Computed values

At the GGA-PBEsol level, Fe₃PdPt₃Ni₅ [Pmmm, #47] (remark: another spin order may be lower) shows a net magnetic moment of 13.76 μB/formula unit.

According to r²SCAN+rVV10, Be₂C [Fm3̄m, #225] has a total spin moment per formula unit of 0.00 μB.

At the r²SCAN+rVV10 level, Cs₂TcP₂ [Ibam, #72] shows a total magnetic moment per formula unit of 0.2 μB.

According to r²SCANh, La₂IrTa₃O₁₂ [P1̄, #2] has a total spin moment per formula unit of 0.00 μB.